compound, symmetry, method, Curie–Weiss temperature [K]
Cu1 Mg4 Sc5, P4/mmm, DFT-r2SCAN, 59